Calculated properties

[DFT (r2SCAN)] ordered Mg0.5Zn0.5Ag3 (No. 187): mean Bader basin volume (Mg) = 6.0 Å³, mean Bader basin volume (Ag) = 19.2 Å³, mean Bader basin volume (Zn) = 14.0 Å³